| Crystal | Space group | System | Functional | Result |
|---|---|---|---|---|
| hexagonal promethium oxide | - | 600 K | r2SCAN | phonon thermal conductivity (κph) 2.8 W/mK; lattice contribution to thermal conductivity in the isotopically pure limit 2.8 W/mK; lattice thermal conductivity at a crystallite size of 100 nm 2.4 W/mK; lattice component of thermal diffusivity 1.1 mm²/s; isochoric volumetric heat capacity 2.62 MJ/(m³ K); heat-capacity-weighted anharmonic phonon linewidth as a percentage of frequency 6.8 |
| orthorhombic NaCdVO4 | Cmcm | 300 K | r2SCAN | κph ∥ a 2.4 W/mK; phonon thermal conductivity along b 2.1 W/mK; κL along c 2.8 W/mK |
| Ca4NF5 | Immm | at 600 K | r2SCAN | κph ∥ a 3.5 W/mK; phonon thermal conductivity along b 2.0 W/mK; κL along c 1.8 W/mK |
| lanthanum ferrite perovskite | Pnma | 600 K | r2SCAN+U | κph ∥ a 2.5 W/mK; phonon thermal conductivity along b 2.6 W/mK; κL along c 3.0 W/mK |